BaCaMgCd$_{6}$P$_{6}$ (No. 149) by r2SCAN -> electrons' distance to the next band at their edge 0.87 eV, holes' least distance to the next band, among the states near their edge 0.00 eV, hole mass in the lightest direction 0.37 mₑ, hole mass in the heaviest direction 0.80 mₑ, distance from the holes' edge to the other spin's 0.00 eV, holes' distance to the next band at their edge 0.00 eV